crystal, space group, system, method, remark, result, experiment
TiV3, Fm-3m, "double counting: fixed, bands: pbesol, kelvin: 600", PBEsol+DMFT at 600 K with a fixed double counting, -, "magnetic ions' share of the states at the poorer edge of the gap by DMFT, taken as 0 if there is no gap or a wide band sets it 0.00 %; electronic heat capacity coefficient by DMFT 28.84 mJ/(mol K²)", "V0.75Ti0.25 (alloy, bcc, Im-3m): Sommerfeld coefficient = 10.6 mJ/(mol K²) (normal state)"
ZnB2Se4, I-4, -, "a learned potential, harmonic, at constant volume, on a structure that the potential relaxed and DFT didn't", -, harmonic heat capacity at 298 K by a learned potential 143.5 J/(mol K), -
CoMn2N2, I4/mmm, -, DFT (r2SCAN), -, energy above hull 77 meV/atom; cohesive energy 4.54 eV/atom; states at Fermi level 0.30 per eV per atom; unenhanced Sommerfeld coefficient 3.55 mJ/(mol K²); density 6.54 g/cm³, -
amorphous TiO2-La2O3-Nb2O5 (molar ratio 64.9:21.6:13.5), -, -, r2SCAN+rVV10, a learned potential made the glass, vibrational entropy at 300 K 2.43 k_B per atom; zero-point energy 67.9 meV/atom, -
rhombohedral KZrS2, No. 166, -, DFT (r2SCAN), -, energy above hull 2 meV/atom; cohesive energy 4.87 eV/atom; states at Fermi level 0.41 per eV per atom; unenhanced Sommerfeld coefficient 3.84 mJ/(mol K²); density 3.59 g/cm³, -
CaF2-type nickel disilicide (NiSi2), -, +6.75% shear strain between [110] and [001], PBEsol+DMFT, -, electronic heat capacity coefficient γ 2.265 mJ/(mol K²), -
LiAlTe2, I-42d, -, "a learned potential, harmonic, on a structure that the potential relaxed and DFT didn't", -, ratio of the lowest phonon gap's upper edge to its lower (1 if there is no gap) by a learned potential 1.12; zero-point energy by a learned potential 37.3 meV per atom; vibrational entropy at 298 K by a learned potential 136.0 J/(mol K), -
rhombohedral MnNi3, No. 166, -, DFT (r2SCAN), -, energy above hull 24 meV/atom; cohesive energy 4.48 eV/atom; states at Fermi level 0.65 per eV per atom; unenhanced Sommerfeld coefficient 6.16 mJ/(mol K²); density 8.58 g/cm³, -
tetragonal Ti3NiRh2, No. 123, -, DFT (r2SCAN), -, energy above hull 50 meV/atom; cohesive energy 5.57 eV/atom; states at Fermi level 1.16 per eV per atom; unenhanced Sommerfeld coefficient 16.32 mJ/(mol K²); density 7.92 g/cm³, -
TiAl3-type Pd3In, No. 139, -, DFT (r2SCAN), -, isochoric heat capacity (50 K) 38.8 J/(mol K); isochoric heat capacity (100 K) 74.8 J/(mol K); isochoric heat capacity (200 K) 92.4 J/(mol K); isochoric heat capacity (298 K) 96.4 J/(mol K); isochoric heat capacity (600 K) 98.8 J/(mol K); isochoric heat capacity (1000 K) 99.6 J/(mol K), -
orthorhombic NbVW2, No. 71, -, DFT (r2SCAN), -, energy above hull 45 meV/atom; cohesive energy 6.80 eV/atom; states at Fermi level 0.79 per eV per atom; unenhanced Sommerfeld coefficient 7.40 mJ/(mol K²); density 13.53 g/cm³; formation energy with spin-orbit coupling -0.027 eV/atom, -
rhombohedral TiTaCo3Ir, No. 160, -, PBEsol+DMFT, -, electronic heat capacity coefficient γ 40.206 mJ/(mol K²), -